First-principles data

[r2SCAN] famatinite-type Cu3AsSe4: combined compliance S11 + S12 (0 K) = 13.8 1/TPa, compliance coefficient S13 (0 K) = -8.91 1/TPa, compliance coefficient S33 (0 K) = 23.1 1/TPa
[r2SCAN] HfNi2Si2 [I4/mmm, No. 139]: combined compliance S11 + S12 (0 K) = 4.31 1/TPa, compliance coefficient S13 (0 K) = -2.24 1/TPa, compliance coefficient S33 (0 K) = 5.74 1/TPa
[r2SCAN] titanium monosulfide [P-6m2, No. 187]: combined compliance S11 + S12 (0 K) = 3.58 1/TPa, compliance coefficient S13 (0 K) = -0.89 1/TPa, compliance coefficient S33 (0 K) = 3.38 1/TPa